DFT results

formula; space group; functional; volume of the unit cell [Å³]; number of formula units Z
Ca3Au2Zn2Sb4; P-3m1; PET-MAD-S 1.6 (machine-learned potential); 284.7; 1